Simulation summary

We ran r²SCAN on Ga4Ge3 (C2/m, monoclinic) and found that its net magnetic moment is 0.00 μB/formula unit. We ran r²SCAN on Rb2FeRuO6 (R3m, rhombohedral) (remark: another spin order may be lower) and found that its net magnetic moment is 1.84 μB per formula unit. When CuHg3Be3AlTe8 (P-4, tetragonal) is calculated with r2SCAN+rVV10, the magnetic moment per formula unit is 0.00 μB. We ran r2SCAN+U on Rb2FeF5 (Pnma, orthorhombic) and found that its net moment per formula unit is 0.00 μB. When CsIr2SbAs (P4/nmm) is calculated with r²SCAN, the magnetic moment per formula unit is 0.00 μB. We ran r2SCAN+rVV10 on KMnSb (P4/nmm) and found that its total magnetic moment is 0.00 μB per formula unit. We ran r2SCAN+U on CoAsO2Cl (P21/m) and found that its magnetic moment is 0.00 μB per formula unit. We ran revTPSS on Ti5Rh6Ge (P2/m) and found that its magnetic moment per formula unit is 0.00 μB. We ran r²SCAN on Zr3TiNi2 (Fd-3m, cubic) (remark: the magnetic order is undecided) and found that its total magnetic moment per formula unit is 0.51 μB. When MoAs2 (C2/m) is calculated with PBE, the total magnetic moment is 0.00 μB per formula unit. We ran r²SCAN on alpha-Na2MgPb and found that its total magnetic moment is 0.00 μB per formula unit. When paraelectric lithium tantalate is calculated with HSE06, the total magnetic moment is 0.00 μB per formula unit.